Computed values

Calculations on Li2Ag2Ge (R-3m) with r²SCAN yield a unit cell volume (hexagonal axes) of 236.4 Å³ and a number of formula units Z of 3.
Calculations on CdCu₂GeSe₄ (Pmn2₁) with PET-OMat-S (machine-learned potential) yield a unit cell volume (Z = 2) of 382.0 Å³ and a volume per atom of 23.87 Å³.
With r²SCAN, we obtain for CuPd₃Mg₄ (Im-3m) a unit-cell volume of 250.6 Å³, a number of atoms in the cell of 16 and a volume per atom of 15.66 Å³.
With PBE+D3, we obtain for Pr2Te4O11 (C2/c) a volume of the conventional unit cell (Z = 4) of 1057 Å³ and a volume per atom of 15.54 Å³.
With r²SCAN, we obtain for SnZnO₂ (C2/m) a volume of the conventional unit cell (Z = 8) of 488.6 Å³.
Calculations on ZnPt₂CaSr (Imm2) with GGA-PBEsol yield a volume of the unit cell (Z = 2) of 216.0 Å³ and a volume per atom of 21.60 Å³.
Calculations on thoreaulite (Ta₂SnO₆) with r²SCAN yield a volume of the unit cell (Z = 4) of 467.0 Å³.
With rigid-ion Morse (force field), we obtain for TiSr₆O₈ (Fm-3m) a unit cell volume of 1033 Å³ and a number of formula units Z of 4.